DFT results

Au3Sn2Ge (Cmc2_1, no. 36) by r²SCAN -> real part of the dielectric constant at a wavelength of 633 nm -14, imaginary part of the dielectric constant at a wavelength of 633 nm 28
C16H11NO3 (P-1) by r2SCAN+rVV10 -> N 2p electron count per atom (filled states) 3.6, DOS-weighted average of E − E_VBM over occupied N 2p states -5.93 eV
AgNiSnS4 (Imma, no. 74) by r²SCAN -> saturation magnetization 0.084 T, spin polarization P at the Fermi energy 100 %
AuAlTe (C2/m, no. 12), for T = 600 K by r2SCAN+rVV10 (remark: metallic, and in good metals electrons carry most of the heat; the lattice part leaves out scattering by electrons, so may be too high) -> lattice thermal conductivity 2.1 W/m·K, lattice thermal conductivity κ_pure of isotopically pure material 2.1 W/m·K, κ_L at 100 nm grain size 1.6 W/m·K, lattice thermal diffusivity 1.3 mm²/s, heat capacity at constant volume (C_v) 1.67 MJ/(m³ K), anharmonic phonon linewidth as a percentage of phonon frequency (weighted by heat capacity) 3.2